Within r²SCAN with hybrid band edges, amorphous Ta0.6Ge0.4O2.3 on Ge7Sn (remark: a learned potential made the glass; this method failed its lab check) is found to have a conduction band offset (CBO, Ta0.6Ge0.4O2.3 relative to Ge7Sn) of 2.188 eV and a valence band offset (VBO, hole barrier) of 4.051 eV.

Within r²SCAN+rVV10 with HSE06 band edges, WB(001) (I4_1/amd)/TeO2(101) (P4_12_12) (remark: this method failed a lab check: a barrier's change between two metals on one substrate) is found to have a Schottky barrier height for electrons of 1.62 eV and a Schottky barrier height for holes of 2.51 eV.

Within r²SCAN+rVV10 with HSE06 band edges, Fm-3m Pd(100) on P63/m Si3N4(10-10) (remark: this method failed a lab check: a barrier's change between two metals on one substrate) is found to have a Schottky barrier height for electrons of 4.17 eV and a Schottky barrier height for holes of 1.62 eV.

Pm-3m ScPd3(110) on Fd-3m ZnAl2O4(110) was studied in r²SCAN+rVV10 with HSE06 band edges (remark: this method failed a lab check: a barrier's change between two metals on one substrate), where its Schottky barrier height for electrons equals 2.51 eV and its Schottky barrier height for holes equals 3.53 eV.

Within r²SCAN+rVV10 with HSE06 band edges, a RuAl(110) coating on corundum-type Al2O3(0001) is found to have a Schottky barrier height for electrons of 5.07 eV.

Pm-3m YB6(111) on R-3 CaPdF6(01-12) was studied in r²SCAN+rVV10 with HSE06 band edges (remark: this method failed a lab check: a barrier's change between two metals on one substrate), where its Schottky barrier height for electrons equals 0.550 eV and its Schottky barrier height for holes equals 3.88 eV.

Within r²SCAN+rVV10 with HSE06 band edges, the Os(0001)/ML WSSe (S side down) contact (remark: this method failed a lab check: a barrier's change between two contacts, against spectra) is found to have a Schottky barrier height for electrons of 0.568 eV and a Schottky barrier height for holes of 1.36 eV.

Cs(100) (Im-3m)/PrOI(001) (P4/nmm) was studied in r²SCAN+rVV10 with HSE06 band edges (remark: this method failed a lab check: a barrier's change between two metals on one substrate; 4f levels left out), where its Schottky barrier height for electrons equals 0.29 eV and its Schottky barrier height for holes equals 4.03 eV.

Within r²SCAN with HSE06 band edges, PtAl2 on 6H-SiC(000-1) (remark: this method failed its lab check) is found to have a Schottky barrier height for electrons of 1.07 eV and a Schottky barrier height for holes of 1.84 eV.

AuSn(10-10) (P6_3/mmc)/VFeSb(100) (F-43m) was studied in r²SCAN+rVV10 with HSE06 band edges (remark: this method failed a lab check: a barrier's change between two metals on one substrate), where its Schottky barrier height for electrons equals 0.64 eV and its Schottky barrier height for holes equals 0.81 eV.

Within r²SCAN with HSE06 band edges, BeCu on β-Ga2O3(100) (remark: this method failed its lab check) is found to have a Schottky barrier height for electrons of 0.02 eV and a Schottky barrier height for holes of 4.16 eV.

Ti3Al(0001) (P6_3/mmc)/MgO(100) (Fm-3m), fit 2 was studied in r²SCAN+rVV10 with HSE06 band edges (remark: this method failed a lab check: a barrier's change between two metals on one substrate), where its Schottky barrier height for electrons equals 2.28 eV and its Schottky barrier height for holes equals 4.42 eV.

Within r²SCAN with HSE06 band edges, Ti5Si3 on ZnTe(001) (remark: this method failed a lab check: a barrier's change between two contacts on one III–V crystal; this method failed a lab check: a barrier's change between two nitrides or other such compounds on Si or Ge) is found to have a Schottky barrier height for electrons of 1.32 eV and a Schottky barrier height for holes of 0.64 eV.

TaRu(101) (P4/mmm)/ThSe2(100) (Pnma) was studied in r²SCAN+rVV10 with HSE06 band edges (remark: this method failed a lab check: a barrier's change between two metals on one substrate), where its Schottky barrier height for electrons equals -0.14 eV and its Schottky barrier height for holes equals 1.19 eV.

Within r²SCAN+rVV10 with HSE06 band edges, YCu5(10-10) (P6/mmm)/Cu3PSe4(010) (Pmn2_1) (remark: this method failed a lab check: a barrier's change between two metals on one substrate) is found to have a Schottky barrier height for electrons of 0.625 eV and a Schottky barrier height for holes of 0.447 eV.

Within r²SCAN+rVV10 with HSE06 band edges, a Pb(001) coating on LiTaO3(10−10) is found to have a Schottky barrier height for electrons of 0.75 eV.

Fm-3m Au(111) on C2/c GdNbO4(010) was studied in r²SCAN+rVV10 with HSE06 band edges (remark: this method failed a lab check: a barrier's change between two metals on one substrate; 4f levels left out), where its Schottky barrier height for electrons equals 1.62 eV and its Schottky barrier height for holes equals 3.56 eV.

Cu(110) (Fm-3m)/ZrO2(110) (Fm-3m), fit 4 was studied in r²SCAN+rVV10 with HSE06 band edges (remark: this method failed a lab check: a barrier's change between two metals on one substrate), where its Schottky barrier height for electrons equals 1.61 eV and its Schottky barrier height for holes equals 3.38 eV. Experimentally, Cu on ZrO2 has a Schottky barrier for electrons of 3.25 eV (ALD film on (100) Si, internal photoemission).

Within r²SCAN+rVV10 with HSE06 band edges, a W(110) coating on SrHfO3(001) is found to have a Schottky barrier height for electrons of 1.63 eV.

Within r²SCAN with HSE06 band edges, Mo2B on SiGe(110) (remark: this method failed its lab check) is found to have a Schottky barrier height for electrons of 0.65 eV and a Schottky barrier height for holes of 0.39 eV.

TiRh3 on 3C-SiC(100) was studied in r²SCAN with HSE06 band edges (remark: this method failed its lab check), where its Schottky barrier height for electrons equals 0.62 eV and its Schottky barrier height for holes equals 1.61 eV.

W(110) on CdF2(110) (fluorite structure) was studied in r²SCAN+rVV10 with HSE06 band edges, where its Schottky barrier height for electrons equals -0.10 eV.

Within r²SCAN with HSE06 band edges, TaGe2 on AlN(000-1) (remark: this method failed its lab check) is found to have a Schottky barrier height for electrons of 2.29 eV and a Schottky barrier height for holes of 3.32 eV.

Fm-3m TiN(100) on P2/c ZnWO4(010) was studied in r²SCAN+rVV10 with HSE06 band edges (remark: this method failed a lab check: a barrier's change between two metals on one substrate), where its Schottky barrier height for electrons equals 0.20 eV and its Schottky barrier height for holes equals 4.14 eV.

YH2(111) (Fm-3m)/GaN(110) (F-43m), fit 2 was studied in r²SCAN+rVV10 with HSE06 band edges (remark: this method failed a lab check: a barrier's change between two metals on one substrate), where its Schottky barrier height for electrons equals 0.699 eV and its Schottky barrier height for holes equals 2.30 eV.

Within r²SCAN+rVV10 with HSE06 band edges, YCo5(0001) (P6/mmm)/InP(111)B (F-43m) (remark: this method failed a lab check: a barrier's change between two metals on one substrate) is found to have a Schottky barrier height for electrons of 0.39 eV and a Schottky barrier height for holes of 0.99 eV.

Within r²SCAN with HSE06 band edges, AuIn2 on ZnO(0001) (remark: this method failed its lab check) is found to have a Schottky barrier height for electrons of -0.39 eV and a Schottky barrier height for holes of 2.89 eV.

Within r²SCAN with hybrid band edges, an a-Al0.5Ta0.5O1.45N0.36/GaN stack (remark: a learned potential made the glass; this method failed a lab check: barrier for electrons) is found to have a conduction band offset (CBO, Al0.5Ta0.5O1.45N0.36 relative to GaN) of 1.234 eV.

R32 Ni3S2(01-12) on Pn-3m Ag2O(110) was studied in r²SCAN+rVV10 with HSE06 band edges (remark: this method failed a lab check: a barrier's change between two metals on one substrate), where its Schottky barrier height for electrons equals 0.0398 eV and its Schottky barrier height for holes equals 0.991 eV.

Within r²SCAN with HSE06 band edges, Eu on GaAs(110) (remark: this method failed a lab check: a barrier's change between two contacts on one III–V crystal; this method failed a lab check: a barrier's change between two nitrides or other such compounds on Si or Ge) is found to have a Schottky barrier height for electrons of 0.427 eV and a Schottky barrier height for holes of 0.798 eV.

monolayer PtS2 on Mo(110) was studied in r²SCAN+rVV10 with HSE06 band edges (remark: the sheet didn't stay whole; this method failed a lab check: a barrier's change between two contacts, against spectra), where its Schottky barrier height for electrons equals 1.25 eV and its Schottky barrier height for holes equals 1.40 eV.

Ni2Si on diamond(100) was studied in r²SCAN with HSE06 band edges (remark: this method failed its lab check), where its Schottky barrier height for electrons equals 4.59 eV and its Schottky barrier height for holes equals 0.71 eV.